* rhombohedral Sr₄N₂BrI (space group #166): HISS conventional cell volume (hexagonal axes) 610.8 Å³, number of formula units Z 3
* hexagonal TiWGe (space group #189): r2SCAN meta-GGA conventional cell volume 141.4 Å³, number of formula units Z 3
* monoclinic Li₈TeSe₃O₁₆ (space group #3): HSE06 hybrid DFT conventional cell volume 277.4 Å³, number of formula units Z 1
* orthorhombic RuIrO₄ (space group #65): r2SCAN meta-GGA conventional cell volume 126.4 Å³, number of formula units Z 2